Computed values

PBEsol+DMFT predicts that orthorhombic Y2FeIrGa4 [Amm2] (remark: not the ground state) has a γel of 60.592 mJ/(mol K²). PBEsol+DMFT gives Pd3O8 [R-3] a γel of 19.25 mJ/(mol K²). PBEsol+DMFT gives orthorhombic MnCo3Pd [Imm2] (-3.6% (010) biaxial strain) a γel of 49.945 mJ/(mol K²). PBEsol+DMFT gives tetragonal Fe4TiSi3 [P4/mmm] a γel of 3.616 mJ/(mol K²). PBEsol+DMFT predicts that tetragonal TaMn2Ga [P4/mmm] has a γel of 59.36 mJ/(mol K²). r²SCAN gives orthorhombic Zr3CoB7 [Cmcm] an energy above the ground-state hull of 84 meV per atom, an E_coh of 6.76 eV/atom, a N(EF) of 0.28 per eV per atom, a γ_bare of 7.2 mJ/(mol K²) and a crystal density of 6.20 g cm⁻³. r²SCAN predicts that monoclinic Ca2Ag3F8 [C2/m] has an energy above the ground-state hull of 93 meV per atom, an E_coh of 4.06 eV/atom, a N(EF) of 0.53 per eV per atom, a γ_bare of 16.2 mJ/(mol K²) and a crystal density of 5.14 g cm⁻³. r²SCAN gives orthorhombic La3Ni2Cu9 [Immm] an energy above the ground-state hull of 48 meV per atom, an E_coh of 4.15 eV/atom, a N(EF) of 0.40 per eV per atom, a γ_bare of 13.0 mJ/(mol K²) and a crystal density of 7.96 g cm⁻³. r²SCAN predicts that Y3MgIr2PtZn2 [Amm2] has an energy above the ground-state hull of 8 meV per atom, an E_coh of 4.94 eV/atom, a N(EF) of 0.59 per eV per atom, a γ_bare of 12.51 mJ/(mol K²), a crystal density of 9.44 g cm⁻³ and a formation energy E_f calculated with spin–orbit coupling (SOC) of -0.808 eV/atom. r²SCAN gives Co3ZnB2 [C2/m] an energy above the ground-state hull of 43 meV per atom, an E_coh of 4.84 eV/atom, a N(EF) of 0.33 per eV per atom, a γ_bare of 4.62 mJ/(mol K²) and a crystal density of 8.02 g cm⁻³. r²SCAN gives NiAs-type BaO a heat capacity at 50 K and constant volume of 15.4 J/(mol K), a heat capacity at 100 K and constant volume of 31.0 J/(mol K), a heat capacity at 200 K and constant volume of 42.8 J/(mol K), a heat capacity at 298 K and constant volume of 46.4 J/(mol K), a heat capacity at 600 K and constant volume of 49.0 J/(mol K) and a heat capacity at 1000 K and constant volume of 49.6 J/(mol K). In the lab, BaO (Fm-3m) shows a heat capacity of 47.3 J/(mol K) (298.15 K). r²SCAN gives Ru2GeSi [Fm-3m] an energy above the ground-state hull of 59 meV per atom, an E_coh of 5.69 eV/atom, a N(EF) of 0.15 per eV per atom, a γ_bare of 1.44 mJ/(mol K²) and a crystal density of 9.67 g cm⁻³.